Crystal, Space group, Method, Remark, Result
SrCa7Mn5Ti3O23, P1, HSE06, -, theoretical Eg (one spin channel) 3.78 eV
non-crystalline Si₁₉Al₁₈.₂O₅₇.₈N₅, -, r²SCAN, a learned potential made the glass, formation energy -2.809 eV atom⁻¹
RbPaN2, R-3m, r²SCAN, -, density of states effective mass for electrons 1.6 m_e; effective density of states in the conduction band at 300 K 5.1e+19 cm⁻³; splitting between the lowest and second-lowest conduction bands 1.08 eV; mh* 0.93 m_e; DOS effective mass m*_DOS (holes) 2.9 m_e; effective DOS Nv (T = 300 K) 1.2e+20 cm⁻³
"interface of SiGe (Ge fraction 0.90625) with MgS, pseudomorphic on Hg0.25Mg0.75S(110)", -, HSE06 + spin-orbit coupling, this method failed a lab check: barrier for electrons, conduction band offset of MgS with respect to Si0.09375Ge0.90625 0.589 eV